DFT results

At the revTPSS level, P incorporated on the S sublattice (3-fold site) in rhombohedral LaCr6S8 [R-3] (1-in-16 replacement) (remark: doubtful: it includes the strain energy of another functional's geometry) shows an energy of substitution of 1.59 eV.
According to r2SCAN+rVV10, orthorhombic Te2SeO7 [Pmn2_1] (300 K) has a grain-interior phonon thermal conductivity parallel to a at 100 nm grain size of 1.1 W/m-K, a lattice thermal conductivity κL of an individual 100 nm crystallite along the b axis of 1.1 W/m-K and an intragrain lattice thermal conductivity along c for a grain size of 100 nm of 1.9 W/m-K.
According to SevenNet-0 (machine-learned potential), Ge2Mg3ZnO6 [P4mm] (remark: doubtful: it includes the strain energy of another functional's geometry) has a formation energy of -1.65 eV per atom.
At the DFT (r2SCAN) level, monoclinic La2Ag2Al [C2/m] shows a cohesive energy of 3.76 eV per atom and a D_calc of 6.60 g/cc.
According to r2SCAN+rVV10, trigonal Nb3SeBr6Cl [P3m1] has a me* in the ab plane of 7.5 m_e and an electron effective mass along [001] of 1.4 m_e.
According to r2SCAN+rVV10, triclinic BaCu2SnSeS3 [P1] has a hole effective mass at 8° from the c axis of 0.51 m_e, an effective mass of holes at 18° to the bc-plane normal of 2.2 m_e and a hole effective mass at 20° from the normal to the ac plane of 7.0 m_e.
At the r2SCAN shifted to the HSE06 gap level, hexagonal K2PbO3 [P6_3/mcm] shows a theoretical E_onset − Eg of 0.31 eV, a direct absorption onset at α = 10 μm⁻¹ of 3.11 eV, an α_direct at λ = 589 nm of 0.00 per μm and a limiting efficiency of a 0.5-micrometre-thick solar cell based on the direct absorption spectrum of 8.3 %.
According to r2SCAN+rVV10 with HSE06 band edges, P incorporated on the S sublattice in tetragonal RbNaS [P4/nmm] (under the most favorable growth conditions for the defect) has a defect formation enthalpy with the Fermi energy at midgap of 0.91 eV.